{"formula": "Sr2CoN2", "sg": "I4/mmm", "case": "double counting: fixed, bands: r2scan, kelvin: 600", "xc": "r2SCAN+DMFT at 600 K with a fixed double counting, paramagnetic", "largest long-lived local moment along one axis in paramagnetic DMFT [Bohr magnetons]": 2.20, "largest equal-time local moment along one axis in DMFT [Bohr magnetons]": 2.32}